Calculated properties

[r2SCAN+rVV10] Ta₇S₁₂ in C2/m: DOS at the Fermi level = 0.39 per eV per atom
[r2SCAN meta-GGA] YNi2GeP in I4mm: DOS at the Fermi level = 0.42 per eV per atom
[r2SCAN meta-GGA] Ga₂ZnMgSr in I-4m2: DOS at the Fermi level = 0.36 per eV per atom
[r2SCAN meta-GGA] In₃AuY₃Ge₂ in P-62m: DOS at the Fermi level = 0.55 per eV per atom